r2SCAN gives ScCu4ZnAl2 [#166] an Im ε_inter at ħω = 3 eV of 12 and an Im ε_inter at ħω = 5 eV of 6.5.
r2SCAN gives Ba4Au3 [R-3m] a Re εr at 633 nm wavelength of -5.2 and an imaginary part of the relative permittivity at 633 nm of 5.4.
r2SCAN predicts that Ti4ZnGe7 [#119] has a ρλ figure of merit along the worst transport axis of 68.9 ×10⁻¹⁶ Ω m².
HSE06 predicts that K2Cu3PdF12 [#5] has a maximum absolute local magnetic moment on Cu (atomic-sphere integration) of 0.82 μB.
HSE06 with spin–orbit coupling gives W2NiB2 [#71] a thermopower S (undoped, c direction, 300 K) of -35 μV K⁻¹, a thermopower S (undoped, c direction, 600 K) of -47 μV K⁻¹ and a thermopower S (undoped, c direction, 900 K) of -44 μV K⁻¹.
r2SCAN gives GdZnAsO [#129] a modulus of elasticity in shear of 40.7 GPa, an elastic modulus (E) of 105 GPa, a Poisson ratio (ν) of 0.29, a calculated density of 7.42 g cm⁻³, a hydrostatic bulk modulus of 79.3 GPa and an elastic anisotropy (universal index) of 0.98.
evGW@r²SCAN predicts that GaAlS2Se [Cm] has a calculated min. direct gap of 3.888 eV.
MS2 predicts that Hf3MoSe5Te3 [P3m1] (remark: doubtful: it includes the strain energy of another functional's geometry) has an E_f of -0.9 eV atom⁻¹.
r2SCAN predicts that half-Heusler YNiBi [#216] has a max. longitudinal piezo coefficient e of 0.27 C/m², a largest longitudinal piezoelectric charge coefficient of 2.9 pC/N, a largest piezoelectric shear constant d of 5.1 pC/N, an abs(dh) of 0.0 pC/N, a largest longitudinal open-circuit electric field per unit uniaxial stress of 14.6 mV m/N and a max. thickness-mode k² of 0.2 %.
r²SCAN+U gives CaVSb2O8 [Cmmm] a calculated density of 5.40 g cm⁻³.
r²SCAN with HSE06 band edges predicts that interstitial H in Y(SeO3)F [P21/m] has a number of unpaired spins in charge state +1 of 0.00, a number of unpaired spins in charge state 0 of 1 and a number of unpaired spins in charge state -1 of 0.00.
LDA predicts that Ti3Mo3IrAl [R3] has a calculated bandgap of 0.0 eV.